DFT results

Formula & Space group & System & Functional & Result \\
\hline
Ni6Sr3Sb4As2 & No. 71 & - & r²SCAN & worst-axis ρ0λ 32.5 ×10⁻¹⁶ Ω m² \\
MoVSr2O6 & No. 67 & - & r2SCAN+U & me* along a 0.24 m0; electron effective mass along b 2.8 m0; electron effective mass me* along the c direction 3.3 m0 \\
Mo2W2Ta & No. 166 & Ti substitutional on W (TiW), 1 in 14 & r2SCAN+D3(BJ)-ATM & energy of substitution -0.3 eV \\
AuNiCs2Br6 & No. 139 & - & HSE06 & largest magnitude of the magnetisation integrated over one Ni-centred atomic sphere 1.55 μ_B; largest magnitude of the magnetisation integrated over one Au-centred atomic sphere 0.30 μ_B \\
NdSbTe & No. 129 & - & r2SCAN+rVV10 & dNN(Sb–Sb) 3.05 Å; minimum Nd–Te interatomic distance 3.20 Å \\
Rb2TiIBr5 & I4mm & - & HSE06 & calculated E_gap 2.1 eV \\
UVO5 & Pbcm & at 300 K & r2SCAN+U & median free path of the heat carriers 28 nm; median heat-carrier speed 2.9 km s⁻¹; median relaxation time of heat-carrying phonons 6.1 ps \\
Zr2BaLiF11 & No. 87 & at 300 K & r²SCAN & cubic anharmonic force as a percentage of the harmonic force at classical thermal displacements 16; four-phonon scattering as a percentage of all scattering of heat-carrying phonons 7; Wigner coherence term as a percentage of total κL 27 \\